According to r²SCAN+U, AgFe3(SO4)2(OH)6 [R-3m] (at 300 K) has a volumetric heat capacity at constant volume of 2.52 MJ/(m³ K). At the DFT (r2SCAN) level, LiLa(CN2)2 [P2_1/m] (300 K) shows a volumetric heat capacity at constant volume of 2.16 MJ/(m³ K). According to DFT (r2SCAN), kieserite-type MgSeO4·H2O (300 K) has a volumetric heat capacity at constant volume of 2.34 MJ/(m³ K). At the DFT (r2SCAN) level, K2AuPO4 [P2_1/m] (300 K) shows a volumetric heat capacity at constant volume of 1.85 MJ/(m³ K).